First-principles data

Task: estimate the HSE06 result for Cd2Ta2O7 in Fd-3m.
Answer: conventional cell volume (88 atoms) 1127 Å³ and volume per atom 12.81 Å³

Q: What does MACE-MPA-0 (machine-learned potential) give for Fe3Rh in Fm-3m?
A: The conventional cell volume is 205.1 Å³ and the number of formula units Z is 4.

Task: estimate the PBEsol result for AuNi2Si in I4/mcm.
Answer: conventional cell volume 200.4 Å³ and number of atoms in the cell 16

Task: estimate the r2SCAN result for FeTa3N6 in Amm2.
Answer: conventional cell volume 461.2 Å³, number of formula units Z 4 and volume per atom 11.53 Å³

Task: estimate the r2SCAN result for In3Al3As2Sb4 in P3m1.
Answer: conventional cell volume 360.3 Å³ and number of atoms in the cell 12

Task: estimate the r2SCAN result for YN2 in Fm-3m.
Answer: conventional cell volume 167.1 Å³, number of atoms in the cell 12 and volume per atom 13.93 Å³

Task: estimate the r2SCAN0 result for orthorhombic CaCl2 in Pnnm.
Answer: conventional cell volume (Z = 2) 168.5 Å³ and volume per atom 28.09 Å³

Task: estimate the PBEsol result for SrCaTi2O6 in I-42m.
Answer: conventional cell volume 228.9 Å³ and number of formula units Z 2